First-principles data

According to HSE06, RhNiZnGa (space group F-43m) has a unit cell volume (16 atoms) of 203.4 Å³.
According to vdW-DF2, Ba2In2Se5 (space group Pbca, No. 61) has a unit-cell volume (72 atoms) of 2487 Å³.
According to r²SCAN+U, Na4Fe2RuOsO12 (space group P-1, No. 2) has a cell volume (20 atoms) of 216.2 Å³ and a volume per atom of 10.81 Å³.
According to PW91, AgScPt3O8 (space group R3m) has a conventional cell volume (hexagonal axes, 39 atoms) of 502.0 Å³ and a volume per atom of 12.87 Å³.
According to PBEsol, TaRh2Zn (space group I4/mmm) has a cell volume V of 114.5 Å³ and a number of atoms in the cell of 8.
At the Stillinger-Weber (force field) level, CdZn3S2Te2 (space group P-4m2) shows a cell volume of 200.5 Å³, a number of atoms in the cell of 8 and a volume per atom of 25.06 Å³.
At the HSE06+D3 level, HfSnO4 (space group Cmmm, No. 65) shows a unit-cell volume (Z = 2) of 145.6 Å³.
At the LDA level, silica (space group P213, No. 198) (remark: doubtful) shows a cell volume of 346.0 Å³ and a number of formula units Z of 8.
According to r²SCAN+U, strontium chromite (space group P21/m, No. 11) has a unit-cell volume of 345.6 Å³ and a number of formula units Z of 6.
At the PBEsol level, Au3Ga2 (space group P-3m1, No. 164) (remark: doubtful) shows a conventional cell volume (Z = 1) of 91.92 Å³.
At the PBEsol level, ZrTi4N (space group C2/c) shows a conventional cell volume (Z = 4) of 372.2 Å³.
At the r²SCAN+D3(BJ) level, erbium oxyfluoride (space group R-3m, No. 166) shows a volume of the conventional unit cell (hexagonal axes, 18 atoms) of 230.7 Å³.
At the r2SCAN level, Zn2SnSiAs2P2 (space group P1) shows a cell volume of 175.7 Å³ and a number of atoms in the cell of 8.
According to r2SCAN, K2CoH5 (space group Fmm2) has a cell volume V (32 atoms) of 521.0 Å³ and a volume per atom of 16.28 Å³.
At the PBEsol level, lithium metavanadate (space group R3c, No. 161) shows a volume of the conventional unit cell (hexagonal axes, 30 atoms) of 281.4 Å³ and a volume per atom of 9.380 Å³.
At the PBEsol level, TaTiSi2 (space group Pmn21, No. 31) shows a cell volume V of 117.5 Å³ and a number of atoms in the cell of 8.
According to PBEsol, ZrCuAl (space group P-62m, No. 189) has a unit cell volume (9 atoms) of 145.7 Å³.
According to r2SCAN, Ta4AlW5 (space group P4/mmm, No. 123) has a cell volume V of 165.3 Å³, a number of formula units Z of 1 and a volume per atom of 16.53 Å³.
According to PBE, CuPt-ordered InGaAs2 (space group R3m, No. 160) has a unit cell volume (hexagonal axes) of 322.6 Å³ and a number of formula units Z of 3.
According to PBEsol, PdAuCoSn2 (space group P3m1, No. 156) has a cell volume (5 atoms) of 88.82 Å³ and a volume per atom of 17.76 Å³.
According to r2SCAN, FeCo7 (space group Fm-3m, No. 225) has a unit cell volume of 349.4 Å³ and a number of formula units Z of 4.
According to rSCAN, Pb3HgMgTe5 (space group R3m, No. 160) has a cell volume V (hexagonal axes, 30 atoms) of 958.7 Å³.
According to PET-OMAD-S (machine-learned potential), Ag9InBi2 (space group P-6m2) has a cell volume V of 236.2 Å³ and a number of formula units Z of 1.
At the r²SCANh level, boron thiophosphate (space group I-4, No. 82) shows a unit cell volume of 228.6 Å³ and a number of formula units Z of 2.
At the r2SCAN level, WNb4 (space group C2/m, No. 12) shows a unit cell volume (10 atoms) of 174.9 Å³ and a volume per atom of 17.49 Å³.
According to CHGNet 0.3.0 (machine-learned potential), palladium(II) selenide (space group P42/m, No. 84) has a volume of the unit cell (Z = 8) of 330.3 Å³.
According to r²SCAN+U, CaMnRuO6 (space group P312, No. 149) has a volume of the conventional unit cell (Z = 1) of 109.1 Å³.
At the r2SCAN level, Ti3MoCu3 (space group R3m) shows a unit cell volume (hexagonal axes, Z = 3) of 308.8 Å³.
At the GAM level, rock-salt CaTe (space group Fm-3m) shows a unit cell volume of 274.9 Å³ and a number of atoms in the cell of 8.
According to MACE-MPA-0 (machine-learned potential), Ba3Zn3AsP2H3 (space group R3, No. 146) has a volume of the unit cell (hexagonal axes) of 730.7 Å³ and a number of formula units Z of 3.
According to PBEsol, YAu2 (space group I4/mmm) has a unit cell volume (Z = 2) of 121.2 Å³ and a volume per atom of 20.20 Å³.
According to PBE+D3(BJ), zinc selenide has a cell volume V of 180.6 Å³, a number of formula units Z of 4 and a volume per atom of 22.57 Å³.